First-principles data

crystal	space group	system	method	remark	result	measured
hexagonal Mn4InGeC2	P-6m2, hexagonal	-	r2SCAN meta-GGA	-	imaginary part of the interband dielectric function at 0.5 eV 50; imaginary part of the interband dielectric function at 0.75 eV 41; imaginary part of the interband dielectric function at 1 eV 25; imaginary part of the interband dielectric function at 1.25 eV 20; imaginary part of the interband dielectric function at 1.5 eV 27; imaginary part of the interband dielectric function at 2 eV 28	-
orthorhombic Ti7Rh	Immm, orthorhombic	-	r2SCAN meta-GGA	-	mean atomic volume 16.5 A^3/atom	-
monoclinic ordered Cd0.5Zn0.5Te	Cm, monoclinic	p-type transport	HSE06 + SOC	-	S at carrier concentration 1e+18 cm⁻³ and T = 300 K 404 uV/K; S at carrier concentration 1e+19 cm⁻³ and T = 300 K 226 uV/K; S at carrier concentration 1e+20 cm⁻³ and T = 300 K 109 uV/K; S at carrier concentration 1e+21 cm⁻³ and T = 300 K 28 uV/K	-
monoclinic ordered MgTe0.5Se0.5	Cm, monoclinic	interstitial selenium	r2SCAN+rVV10 with HSE06 band edges	-	ε(0/-) − Ev 2.23 eV; Ec − ε(0/-) 0.79 eV; ε(-/2-) − Ev 2.32 eV; Ec − ε(-/2-) 0.69 eV	-
LaTiIr2Al	I-4m2	-	r2SCAN meta-GGA	-	real part of the dielectric function at 633 nm 5.4; ε2 at 633 nm 16	-
monoclinic Sc4InS2	P21/m, monoclinic	-	GGA-PBEsol	-	density of states within about 0.4 eV of the Fermi energy 0.633 states/eV per atom	-
cubic CsTiBO4	F-43m, cubic	(110) surface plane	r2SCAN meta-GGA	-	E_vac − E_VBM 6.74 eV	-
Li3Bi2ScS6	C2/m	-	r2SCAN meta-GGA	-	effective mass of electrons 0.49 m₀	-
I-42d ZnSnAs2(110) on I-42d CuInSe2(110)	-	-	r2SCAN+rVV10 with HSE06 band edges	not checked against measurements	valence-band edge of ZnSnAs2 above that of CuInSe2 0.37 eV; conduction-band edge of ZnSnAs2 above that of CuInSe2 0.27 eV	-
cubic K2TeCl6	Fm-3m	-	r2SCAN+rVV10	-	E_hull 15 meV per atom; cohesive energy Ec 2.87 eV per atom; D_calc 2.75 g cm⁻³; energy of formation including the spin-orbit interaction -1.501 eV per atom	K2TeCl6 (phase not stated): density 2.645 g/cm³
cubic Au3TaSe4	P-43m, cubic	-	r2SCAN+rVV10	without LO-TO splitting	top zone-centre optical mode 233 1/cm	-
orthorhombic TiCuP	Pnma, orthorhombic	-	r2SCAN meta-GGA	-	worst-axis ρ0λ 36.5 ×10⁻¹⁶ Ω m²	-
orthorhombic ordered Mg0.5Cd0.5Se0.5Te0.5	I212121, orthorhombic	-	GGA-PBEsol	-	incompressibility 44 GPa	-
cubic ordered In0.75Al0.25As	P-43m, cubic	at a temperature of 600 K	r2SCAN+rVV10	-	percentage ratio of third-order to harmonic forces under classical thermal sampling 25; 4ph percentage of the scattering rate of heat-carrying modes 24; Wigner coherence term as a percentage of total κL 2	-
orthorhombic BaV2O5	Pmmn, orthorhombic	-	r2SCAN+U shifted to the HSE06 gap	-	energy at which direct absorption first reaches 1 per micrometre 3.42 eV; calculated absorption onset relative to the band gap 0.11 eV; energy at which direct absorption first reaches 10 per micrometre 4.01 eV; coefficient of direct absorption for 589 nm light 0.00 per μm; ideal solar cell efficiency η (thickness L = 0.5 μm, direct absorption) 1.5 %	-
cubic Cu3VS4	P-43m, cubic	-	HSE06 hybrid DFT	-	calculated smallest direct band-gap energy Eg,dir 2.38 eV; D_calc 3.77 g cm⁻³; E_compound − E_competing phases -101 meV per atom	density 3.86 g/cm³ (sulvanite)
orthorhombic Ca5MgPd6	Immm, orthorhombic	-	r2SCAN meta-GGA	-	R(450 nm) 51 %; R(550 nm) 62 %; R(633 nm) 74 %; R(650 nm) 74 %	-
tetragonal Fr2RbH3	I4/mmm, tetragonal	-	r2SCAN+D3(BJ)-ATM	-	minimum optical phonon frequency ω_min at the Γ point (imaginary modes negative) 23.58 1/cm; average high-frequency dielectric constant 3.070; mean long-wavelength refractive index 1.752; refractive index difference ne − no -0.013	-
rhombohedral Hf2GaN	R3m, rhombohedral	-	r2SCAN meta-GGA	-	shear modulus 112 GPa; modulus of elasticity 275 GPa; Poisson's ratio σ 0.23; D_calc 11.9 g cm⁻³; K 168 GPa; AU 0.06	-
monoclinic VB3	C2/m, monoclinic	-	r2SCAN meta-GGA	-	highest phonon energy ħω_max 110 meV	-
cubic MgAuIn	F-43m, cubic	-	r2SCAN meta-GGA	-	minimum optical phonon frequency ω_min at the Γ point (imaginary modes negative) 127.4 1/cm	-
monoclinic ZnFe3(P2O7)2	P21/c, monoclinic	-	r2SCAN+U	-	shear modulus 41 GPa; modulus of elasticity 110 GPa	-
orthorhombic Zr3PdPt2ZnIn2	Amm2, orthorhombic	-	r2SCAN meta-GGA	-	mean Bader effective charge QB of Zr 1.70 e; mean Bader effective charge QB of Pd -1.18 e; mean Bader effective charge QB of Pt -1.95 e; mean Bader effective charge QB of Zn -0.06 e; mean Bader effective charge QB of In 0.02 e	-
monoclinic AgZn4	C2/m, monoclinic	(001) surface plane, 11.6 Å thick layer	HSE06 hybrid DFT	-	density of states within about 0.2 eV of the Fermi energy 0.208 states/eV per atom	-
tetragonal Nb8Ir	I4/mmm, tetragonal	-	r2SCAN meta-GGA	-	minimum optical phonon frequency ω_min at the Γ point (imaginary modes negative) 99.32 1/cm	-
hexagonal Na3Sr3Sb2As	P-62m, hexagonal	-	r2SCAN + SOC	-	r2SCAN+SOC band gap 1.50 eV	-
film of AlTaO4(010) on ScAlN2(110) [wurtzite (10-10)]	-	-	r2SCAN+rVV10 with HSE06 band edges	-	valence-band edge of AlTaO4 above that of ScAlN2 -2.21 eV; conduction-band edge of AlTaO4 above that of ScAlN2 -1.44 eV	-
Ca2Ge	Pnma	at 300 K	r2SCAN meta-GGA	-	50% quantile of the κL-weighted phonon frequency distribution 54 1/cm; 90% quantile of the κL-weighted phonon frequency distribution 144 1/cm	-
monoclinic Fe5Ni7	C2/m, monoclinic	(100) surface plane, 15.8 Å thick layer	HSE06 hybrid DFT	doubtful: the cells may be in different spin or electronic states, so their differences needn't come from the stated change	density of states within about 0.2 eV of the Fermi energy 0.209 states/eV per atom; spin polarization ratio near the Fermi energy -17.60 %; largest on-site spin moment 3.457 Bohr magnetons	-
orthorhombic C3H4BrN3O3Pb	Pna21, orthorhombic	-	r2SCAN+rVV10	-	K/G 2.53; speed of sound (longitudinal) 3.23 km/s; shear-wave speed cs 1.64 km/s; vm 1.84 km/s; Debye temperature TD 238 K; minimal lattice thermal conductivity (k_min) 0.68 W/m-K	-
Te40Si34Ge26 glass	-	-	r2SCAN+rVV10	a learned potential made the glass	average Z*(Ge) 1.08 e; average Z*(Si) 0.80 e; average Z*(Te) -1.32 e	-
orthorhombic CHAgO2	Pccn, orthorhombic	-	HSE06 hybrid DFT	-	calculated smallest direct band-gap energy Eg,dir 4.35 eV; calculated band gap including spin-orbit coupling 4.23 eV	-